First-principles data

Task: estimate the r²SCAN result for Sc₆SiS₄ (Cmcm).
Answer: optical reflectivity R at 450 nm 38 %, optical reflectivity R at 550 nm 37 %, optical reflectivity R at 633 nm 52 % and optical reflectivity R at 650 nm 54 %

Q: What does r²SCAN give for YOsPO (P4/nmm)?
A: The optical reflectivity R at 450 nm is 37 %, the optical reflectivity R at 550 nm is 43 %, the optical reflectivity R at 633 nm is 40 % and the optical reflectivity R at 650 nm is 39 %.

Q: What does r²SCAN give for Gd₅Si₄ (gadolinium silicide) (Pnma)?
A: The optical reflectivity R at 450 nm is 45 %, the optical reflectivity R at 550 nm is 46 %, the optical reflectivity R at 633 nm is 45 % and the optical reflectivity R at 650 nm is 45 %.

Task: estimate the r²SCAN result for Sr₂Ni₃CuSb₄ (strontium nickel copper antimonide) (P4̄m2).
Answer: optical reflectivity R at 450 nm 35 %, optical reflectivity R at 550 nm 29 %, optical reflectivity R at 633 nm 39 % and optical reflectivity R at 650 nm 43 %

Q: What does r²SCAN give for intermetallic Mg₂NiGa₂ (C2/m)?
A: The optical reflectivity R at 450 nm is 56 %, the optical reflectivity R at 550 nm is 57 %, the optical reflectivity R at 633 nm is 64 % and the optical reflectivity R at 650 nm is 65 %.

Q: What does r²SCAN give for YAuP2 (P4/nmm)?
A: The optical reflectivity R at 450 nm is 43 %, the optical reflectivity R at 550 nm is 45 %, the optical reflectivity R at 633 nm is 50 % and the optical reflectivity R at 650 nm is 50 %.